Simulation summary

Bi3Al2Te3I2Br7 (Cm) by r2SCAN+D4 => conventional cell volume (Z = 2) 1290 Å³
In₃Ga₂AlN₆ (P3m1, trigonal) by PET-OMAD-S (machine-learned potential) => conventional cell volume 159.2 Å³, number of formula units Z 1
Zn2SSe (P3m1) by revPBE+D3 => conventional cell volume (4 atoms) 82.89 Å³
TiMoFe (Imma, orthorhombic) by SevenNet-0 (machine-learned potential) => conventional cell volume (12 atoms) 175.3 Å³, volume per atom 14.61 Å³
Ge₃C (R-3m, rhombohedral) by PET-OMat-S (machine-learned potential) => conventional cell volume (hexagonal axes) 424.3 Å³, number of formula units Z 6
La₂AlGa (C2, monoclinic) by HSE06 => conventional cell volume 232.5 Å³, number of formula units Z 2
NaCl-type MgTe by TM => conventional cell volume (8 atoms) 204.7 Å³
ordered LuSe₀.₈S₀.₂ (I4/mmm, tetragonal) by SevenNet-l3i5 (machine-learned potential) => conventional cell volume 436.8 Å³, number of atoms in the cell 20
InGa₃O₆ (Cm, monoclinic) by LDA => conventional cell volume 215.6 Å³, number of formula units Z 2, volume per atom 10.78 Å³
LiBaLa₅Mo₂Tc₃O₁₈ (P1, triclinic) by HSE06 => conventional cell volume (Z = 1) 383.4 Å³
alpha-Fe by LDA => conventional cell volume 20.79 Å³, number of atoms in the cell 2
beta-Ga₂O₃ (C2/m, monoclinic) by r²SCAN => conventional cell volume (Z = 4) 210.0 Å³
FeNb₂S₆ (P6₃/mcm, hexagonal) by r2SCAN+rVV10 => conventional cell volume (18 atoms) 333.7 Å³
CoAg (P4/mmm) by MACE-MPA-0 (machine-learned potential) => conventional cell volume (Z = 1) 29.14 Å³
MgCdTe₂ (P4/mmm, tetragonal) by HSE06 => conventional cell volume 108.7 Å³, number of formula units Z 1
W2Pt2AlCu (P21/m) by GGA-PBEsol => conventional cell volume 174.3 Å³, number of formula units Z 2, volume per atom 14.52 Å³
wurtzite ZnS (P63mc) by PW91 => conventional cell volume 80.43 Å³, number of formula units Z 2
Ba2CdHgSe4 (Pmn21) by MACE-MPA-0 (machine-learned potential) => conventional cell volume (16 atoms) 508.8 Å³
CsYO₂ (R-3m, rhombohedral) by GGA-PBEsol => conventional cell volume (hexagonal axes, 12 atoms) 216.2 Å³, volume per atom 18.01 Å³
CsLi₂Sb (Amm2, orthorhombic) by CAM-B3LYP => conventional cell volume (Z = 2) 262.5 Å³
KAuF4 (I4/mcm) by r²SCAN => conventional cell volume 408.2 Å³, number of atoms in the cell 24
ordered Mg₀.₅Hg₀.₅Cl₂ (P-4m2, tetragonal) by r2SCAN+D4 => conventional cell volume 160.9 Å³, number of atoms in the cell 6, volume per atom 26.81 Å³
Mo2WGeSi5 (Cm) by GGA-PBEsol => conventional cell volume 244.7 Å³, number of atoms in the cell 18, volume per atom 13.59 Å³
Cs₄PbF₆ (R-3c, rhombohedral) by GGA-PBEsol => conventional cell volume (hexagonal axes, 66 atoms) 1610 Å³, volume per atom 24.39 Å³